Calculated properties

## CuIrMgSc in F-43m, #216
MACE-MPA-0 (machine-learned potential) results
unit cell volume (Z = 4): 257.5 Å³

## CdHg3Te6Zn2 in Cm, #8
Stillinger-Weber (force field) results
unit cell volume: 764.8 Å³
number of formula units Z: 2

## Fe2La2O7Sr in I4mm, #107
PBE+U results
conventional cell volume: 316.8 Å³
number of formula units Z: 2

## epsilon-GaTe in P-6m2, #187
LDA results
volume of the conventional unit cell: 229.2 Å³
number of atoms in the cell: 8

## Ti8O13 in R-3
r2SCANh results
volume of the unit cell (hexagonal axes, 63 atoms): 716.3 Å³

## CrW4 in R-3m, #166
r2SCAN results
cell volume (hexagonal axes, Z = 3): 226.6 Å³
volume per atom: 15.11 Å³

## Fe2RhTa in P4/mmm, #123
r2SCAN results
unit cell volume (48 atoms): 650.9 Å³

## ScCoC2 in Amm2
HSE06 results
unit cell volume: 82.28 Å³
number of atoms in the cell: 8
volume per atom: 10.28 Å³

## cementite-type CNi3
PET-MAD-S 1.6 (machine-learned potential) results
unit-cell volume (Z = 4): 144.8 Å³
volume per atom: 9.050 Å³

## Cs3KO6Pb4 in R3, #146
PBEsol results
volume of the conventional unit cell (hexagonal axes): 1065 Å³
number of formula units Z: 3
volume per atom: 25.35 Å³

## Cl9Cs3Mg2Tl in P-3m1, #164
r2SCAN+rVV10 results
volume of the conventional unit cell: 418.5 Å³
number of atoms in the cell: 15

## Co3Ga2IrV2 in P-4m2, #115
PBE results
volume of the conventional unit cell (Z = 1): 101.0 Å³

## Mo2O5 in P-1, #2
r2SCAN+rVV10 results
volume of the conventional unit cell: 190.5 Å³
number of atoms in the cell: 14

## Bi2Sb2Se5Te in P2_1/m, #11
r2SCAN+rVV10 results
conventional cell volume: 1224 Å³
number of formula units Z: 4

## CoHf2V3 in R-3m, #166
MACE-MPA-0 (machine-learned potential) results
conventional cell volume (hexagonal axes, 18 atoms): 280.9 Å³

## AuCCoSr2 in P4/mmm, #123
HSE06 results
cell volume V: 108.4 Å³
number of atoms in the cell: 5

## CeCoSi2 in Cmcm
SevenNet-0 (machine-learned potential) results
unit cell volume: 268.9 Å³
number of formula units Z: 4

## Al2MoO6 in P42/mnm
CHGNet 0.3.0 (machine-learned potential) results
unit cell volume (18 atoms): 179.3 Å³
volume per atom: 9.963 Å³

## Mo5W in P4/mmm, #123
PBEsol results
volume of the unit cell: 92.49 Å³
number of formula units Z: 1

## OsSi2 in Fm-3m, #225
HSE06 results
unit cell volume: 181.3 Å³
number of atoms in the cell: 12
volume per atom: 15.11 Å³

## NbW3Se2S2Te4 in Pm
PBE+D3(BJ) results
unit-cell volume: 260.8 Å³
number of formula units Z: 1
volume per atom: 21.73 Å³

## CaSrTi2O6 in P4/mmm
SevenNet-0 (machine-learned potential) results
unit cell volume: 120.2 Å³
number of formula units Z: 1
volume per atom: 12.02 Å³

## Cs3H9Mg2Sr in P-3m1, #164
r2SCAN results
volume of the conventional unit cell: 257.9 Å³
number of formula units Z: 1

## ThIrPtB in P3212
r2SCAN results
volume of the conventional unit cell: 207.0 Å³
number of formula units Z: 3
volume per atom: 17.25 Å³